monoclinic Br<sub>12</sub>Ca<sub>5</sub>Sr in C2/m, monoclinic
functional: r²SCAN+rVV10 shifted to the HSE06 gap
refractive index at 589 nm (perpendicular to the ab plane): 1.78
refractive index at 589 nm (along b): 1.82
refractive index at 589 nm (along a): 1.82

monoclinic zinc azide (Zn(N<sub>3</sub>)<sub>2</sub>) in C2, monoclinic, electron carriers
functional: HSE06 + SOC
Seebeck coefficient at 300 K (doping 1e+18 per cm³): -616 μV/K
Seebeck coefficient at 300 K (doping 1e+19 per cm³): -418 μV/K
Seebeck coefficient at 300 K (doping 1e+20 per cm³): -224 μV/K
Seebeck coefficient at 300 K (doping 1e+21 per cm³): -54 μV/K

Sr2GaAlSe5 in Cmc21, interstitial H, in the growth that favours it most
functional: r²SCAN+rVV10 with HSE06 band edges
remark: further charges may be stable
formation energy with Fermi level at valence band top (charge +1): 0.46 eV
formation energy with Fermi level at valence band top (charge -1): 3.33 eV

Y2Sc2C2N in C2/m
functional: DFT (r2SCAN)
plasma frequency: 1.23 eV
rms Fermi velocity: 3.24 ×10⁵ m/s
resistivity times mean free path: 111 ×10⁻¹⁶ Ω m²
lowest plasma frequency: 0.96 eV
highest plasma frequency: 1.43 eV
resistivity times mean free path along best axis: 85.0 ×10⁻¹⁶ Ω m²

monoclinic Co<sub>2</sub>S<sub>3</sub>V in P2<sub>1</sub>/m, monoclinic
functional: r²SCAN+rVV10
mean Bader charge (Co): 0.55 e
mean Bader charge (V): 1.39 e
mean Bader charge (S): -0.83 e

rhombohedral Fe<sub>8</sub>GeHf<sub>3</sub> in R3m, rhombohedral
functional: DFT (r2SCAN)
remark: metallic, and in good metals electrons carry most of the heat
bulk over shear modulus: 2.02
longitudinal sound speed: 5.03 km/s
transverse sound speed: 2.75 km/s
mean sound speed: 3.06 km/s
Debye temperature: 378 K
minimum lattice thermal conductivity: 1.0 W/(m K)

Cu2F5 in C2/c
functional: DFT (r2SCAN)
largest spin moment within a sphere: 0.97 μB
best other order less best altermagnet: -107 meV per magnetic atom

Li2CeP2 in P-3m1, holes
functional: HSE06 + SOC
highest power factor over relaxation time (300 K): 24 ×10¹⁰ W/(m K² s)
highest power factor over relaxation time (600 K): 70 ×10¹⁰ W/(m K² s)
highest power factor over relaxation time (900 K): 110 ×10¹⁰ W/(m K² s)

rhombohedral Cd<sub>2</sub>O<sub>6</sub>PuZn in R3, rhombohedral
functional: DFT (r2SCAN)
elastic constant (C15): 3.0 GPa

hexagonal BNi<sub>6</sub>P<sub>2</sub> in P-62m, hexagonal
functional: DFT (r2SCAN)
highest phonon energy: 73 meV

monoclinic K<sub>2</sub>Na<sub>2</sub>O<sub>4</sub>Th in C2/m, monoclinic
functional: DFT (r2SCAN)
remark: doubtful
hole mass (harmonic mean over directions): 3.782 m_e

MoCoAs in Pnma
functional: DFT (r2SCAN)
electrons per atom (filled shells, Mo 4d): 5.5
band centre from the Fermi level (filled shells, Mo 4d): -2.93 eV
electrons per atom (filled shells, Co 3d): 7.9
band centre from the Fermi level (filled shells, Co 3d): -2.32 eV
electrons per atom (filled shells, As 4s): 1.5
band centre from the Fermi level (filled shells, As 4s): -13.19 eV

trigonal Ag<sub>3</sub>Ga<sub>2</sub> in P-3m1, trigonal
functional: DFT-LDA
formation energy: 0.0 eV per atom

tetragonal CN<sub>6</sub>Nb<sub>4</sub>Ta<sub>3</sub> in I4mm, tetragonal, O at the N position (site 3 of 6), 3.33% O substitution
functional: r²SCAN+SOC
density of states within about 0.4 eV of the Fermi level: 0.364 states/eV per atom

monoclinic ZrO2 in P21/c, Ru on Zr's site
functional: hybrid DFT (HSE06)
remark: further charges may be stable
emission peak if radiative (electron capture at charge 0): 1.61 eV

Rh4SnAs3 in Imm2
functional: DFT (r2SCAN)
nearest neighbours (Rh–As): 2.38 Å
nearest neighbours (Rh–Sn): 2.78 Å

tetragonal ordered MgSe<sub>0.2</sub>S<sub>0.8</sub> in I4/mmm, tetragonal, Mg interstitial, growth conditions most conducive to defect formation
functional: r²SCAN with HSE06 band edges
remark: further charges may be stable
formation energy with Fermi level at valence band top (charge +2): -1.85 eV

Ca3InN3 in Cmcm, (010) surface, ending in Ca over Ca2N3, from the bulk band edges
functional: hybrid DFT (HSE06)
surface ionization energy: 3.7 eV

triclinic As<sub>4</sub>Au<sub>4</sub>GeSn<sub>3</sub> in P1, triclinic
functional: DFT (PBEsol)
bulk modulus: 60 GPa

C12H4F4Cl2Se2 in P-1, -1.5% uniaxial strain along [010]
functional: rVV10
energy relative to the unstrained cell: 0.743 meV/atom
uniaxial stress, positive in tension: -1.207 GPa

cubic Mn<sub>5</sub>PdS<sub>8</sub> in F-43m, cubic
functional: DFT (r2SCAN)
unscreened plasma energy of free electrons: 2.08 eV
lowest plasmon: 20.28 eV
sunlight absorbed by an opaque piece: 59 %
daylight through a 10 nm film: 45 %
mean interband ε2 from 800 to 2500 nm: 15

rhombohedral B<sub>2</sub>HfO<sub>6</sub>Ra in R-3c, rhombohedral
functional: DFT (r2SCAN)
field gradient Vzz (Ra): 14.7 ×10²¹ V/m²
field gradient's asymmetry (Ra): 0.00
field gradient Vzz (Hf): 0.64 ×10²¹ V/m²
field gradient's asymmetry (Hf): 0.00
quadrupole coupling size (Hf): 52.3 MHz
highest NQR line (Hf): 11.2 MHz

Rb3AgMn2Br9 in P-3m1
functional: r²SCAN+U+rVV10
plasma frequency: 1.56 eV
rms Fermi velocity: 4.49 ×10⁵ m/s
resistivity times mean free path: 96.8 ×10⁻¹⁶ Ω m²
lowest plasma frequency: 1.54 eV
highest plasma frequency: 1.57 eV
resistivity times mean free path along best axis: 95.4 ×10⁻¹⁶ Ω m²

BaPbI4 in C2/m
functional: r²SCAN+rVV10 shifted to the HSE06 gap
refractive index at 589 nm (nearly perpendicular to the bc plane): 2.21
refractive index at 589 nm (at 6° from c): 2.26
refractive index at 589 nm (along b): 2.30

orthorhombic B<sub>4</sub>ErV in Pbam, orthorhombic
functional: DFT (r2SCAN)
resistivity times mean free path along worst axis: 74.1 ×10⁻¹⁶ Ω m²

FeNi4 in I4/m
functional: SevenNet-0 (machine-learned potential)
shear modulus (Hill average): 59.43 GPa
Young's modulus (Hill average): 160.2 GPa
Poisson's ratio (Hill average): 0.348
longitudinal speed of sound in a polycrystal: 5.372 km/s
transverse speed of sound in a polycrystal: 2.593 km/s
elastic Debye temperature: 391.1 K

rhombohedral Ni<sub>9</sub>Sc<sub>2</sub>Zr in R-3m, rhombohedral
functional: DFT (r2SCAN)
magnetisation: 0.10 T
spin polarisation at Fermi level: -47 %

(100) tetragonal HfMn<sub>2</sub>P<sub>2</sub> surface in I4/mmm, tetragonal, film thickness 7.6 Å
functional: DFT (r2SCAN)
remark: doubtful
density of states within about 0.2 eV of the Fermi level: 0.669 states/eV per atom
spin polarisation near the Fermi level: -20.36 %
largest spin moment on one atom: 3.215 μB

monoclinic Ag<sub>3</sub>GeRbS<sub>4</sub> in P2<sub>1</sub>/m, monoclinic
functional: r²SCAN+rVV10
formation energy: -0.5 eV per atom

hexagonal F<sub>2</sub>HLi<sub>6</sub>N<sub>6</sub>Tc<sub>3</sub> in P6<sub>3</sub>/mcm, hexagonal
functional: DFT (r2SCAN)
shear modulus: 101 GPa
Young's modulus: 247 GPa

rhombohedral CdGa<sub>4</sub>P<sub>4</sub>S in R3m, rhombohedral
functional: DFT (r2SCAN)
remark: signs depend on the cell's orientation
Pockels coefficient (r33): -2.26 pm/V
Pockels coefficient (r22): 1.37 pm/V
Pockels coefficient (r51): 1.09 pm/V
Pockels coefficient (r13): 1.01 pm/V

TbBi2O4Br in P4/mmm, F on O's site
functional: r²SCAN with HSE06 band edges
remark: 4f levels left out
transition level above valence band (+1/0): 2.27 eV
transition level below conduction band (+1/0): 0.01 eV